{"compound": "Mg2Ni3In2", "space_group": "R3m", "method": "r2SCAN", "unit cell volume (hexagonal axes) [Å³]": 337.1, "number of atoms in the cell": 21}